{"compound": "V2CS", "space_group": "P63/mmc", "method": "DFT-r2SCAN", "shear modulus [GPa]": 108, "Young's modulus [GPa]": 267, "Poisson ratio": 0.23, "density [g/cm³]": 5.37, "hydrostatic bulk modulus [GPa]": 165, "universal anisotropy index": 0.22}
{"compound": "Ba2ZrTiO6", "space_group": "Fm-3m", "system": "K on Ba's site", "method": "r2SCAN with HSE06 band edges", "unpaired electrons (charge +1)": 0.00, "unpaired electrons (charge 0)": 1, "unpaired electrons (charge -1)": 0.00}
{"compound": "orthorhombic Zr2Fe5B4 (zirconium iron boride)", "space_group": "Fmmm", "method": "DFT-r2SCAN", "magnetic moment [μB/atom]": 0.38}
{"compound": "orthorhombic NdCrS3 (neodymium chromium sulfide)", "space_group": "Pnma", "method": "DFT-r2SCAN", "shear modulus [GPa]": 55.3, "Young's modulus [GPa]": 139, "Poisson ratio": 0.25, "density [g/cm³]": 5.06, "hydrostatic bulk modulus [GPa]": 93.6, "universal anisotropy index": 0.33}
{"compound": "a-B49H30N21 (2.651 g/cc)", "method": "r2SCAN+rVV10", "remark": "a learned potential made the glass; the glass is under strong stress", "Cahill-Pohl minimum thermal conductivity at 300 K [W/(m K)]": 2.0, "Cahill-Pohl minimum thermal conductivity at high temperature [W/(m K)]": 5.5, "longitudinal speed of sound [km/s]": 13.8, "transverse speed of sound [km/s]": 8.13}
{"compound": "orthorhombic NbVAs2 (niobium vanadium arsenide)", "space_group": "Pnma", "method": "DFT-r2SCAN", "mean field temperature [K]": 732, "magnon bandwidth [meV]": 258}
{"compound": "hexagonal YPt2Cu3 intermetallic", "space_group": "P6/mmm", "method": "DFT-r2SCAN", "states at Fermi level with spin-orbit coupling [per eV per atom]": 0.27, "cohesive energy with spin-orbit coupling [eV/atom]": 4.92}
{"compound": "rhombohedral RuI3 (ruthenium iodide)", "space_group": "R-3", "system": "ultrathin sheet, layer count 1", "method": "rVV10", "density of states within about 0.2 eV of the Fermi level [states/eV per atom]": 1.545}
{"compound": "Sr-åkermanite (Sr2MgSi2O7)", "space_group": "P-42_1m", "system": "p-type conduction", "method": "HSE06 + SOC", "highest power factor over relaxation time (300 K) [×10¹⁰ W/(m K² s)]": 19, "highest power factor over relaxation time (600 K) [×10¹⁰ W/(m K² s)]": 26, "highest power factor over relaxation time (900 K) [×10¹⁰ W/(m K² s)]": 27}
{"compound": "orthorhombic NbF5 (niobium fluoride)", "space_group": "Pnma", "method": "r2SCAN+rVV10", "electron density of states mass [m_e]": 9.5, "effective density of conduction states at 300 K [per cm³]": 7.3e+20, "distance to the next conduction band [eV]": 0.00, "hole mass [m_e]": 11, "hole density of states mass [m_e]": 15, "effective density of valence states at 300 K [per cm³]": 1.4e+21}
{"compound": "monoclinic Ba2Cu3ZnF14 (barium copper zinc fluoride)", "space_group": "C2/c", "method": "DFT-r2SCAN", "bulk over shear modulus": 2.92, "longitudinal sound speed [km/s]": 4.52, "transverse sound speed [km/s]": 2.19, "mean sound speed [km/s]": 2.46, "Debye temperature [K]": 315, "minimum lattice thermal conductivity [W/(m K)]": 0.91}
{"compound": "NdRhH6", "space_group": "R-3m", "method": "DFT-r2SCAN", "nearest neighbours (Rh–H) [Å]": 1.64, "nearest neighbours (Nd–H) [Å]": 2.52}
{"compound": "orthorhombic CsGdMnO3 (cesium gadolinium manganese oxide)", "space_group": "Cmcm", "method": "r2SCAN+U", "remark": "elastically unstable", "elastic constant (C44) [GPa]": -2.8, "elastic constant (C55) [GPa]": 51.5, "elastic constant (C66) [GPa]": 10.5}
{"compound": "tetragonal Sn2GePb", "space_group": "I-42d", "method": "SevenNet-0 (machine-learned potential)", "shear modulus (Hill average) [GPa]": 5.54, "Young's modulus (Hill average) [GPa]": 15.74, "elastic constant C11 [GPa]": 41.22, "elastic constant C12 [GPa]": 32.52, "elastic constant C13 [GPa]": 27.81, "elastic constant C33 [GPa]": 38.66}
{"compound": "tau-Ta2Ni21B6", "method": "DFT-r2SCAN", "bulk modulus [GPa]": 262}
{"compound": "Sr2Cu(PO4)2", "space_group": "C2/m", "method": "DFT-r2SCAN", "density [g/cm³]": 3.85, "energy above competing phases [meV/atom]": -9, "cohesive energy [eV/atom]": 5.53}